formula, space group, system, theory, result
Cd2Hg2MgSe5(100) surface, No. 119, "Cd2Hg2MgSe5 termination above Cd2Hg2MgSe5, from the bulk band edges", r²SCAN+rVV10, surface electron affinity 5.26 eV
C5H10CuO6(001) surface, No. 4, "O termination above 2 H, from the bulk band edges", HSE06, surface electron affinity 3.50 eV
gallium(III) telluride, -, "2D form, lattice parameters set to Sb2Te3 values", r2SCAN, electron affinity 4.84 eV
rock-salt strontium sulfide(100) surface, No. 225, "SrS termination above SrS, from the bulk band edges", r²SCAN+rVV10, surface electron affinity 1.99 eV